Calculated properties

Task: estimate the r2SCAN meta-GGA result for Sr3Au4Sn2 (C2/m).
Answer: elastic constant C11 78.1 GPa, elastic constant C12 52.0 GPa, elastic constant C13 37.4 GPa, elastic constant C22 106 GPa, elastic constant C23 42.8 GPa and elastic constant C33 82.1 GPa

Q: What does r2SCAN+rVV10 give for C9H4Cl3IO (P-1)?
A: The elastic constant C11 is 13.2 GPa, the elastic constant C12 is 7.3 GPa, the elastic constant C13 is 11.3 GPa, the elastic constant C22 is 19.6 GPa, the elastic constant C23 is 7.8 GPa and the elastic constant C33 is 20.7 GPa.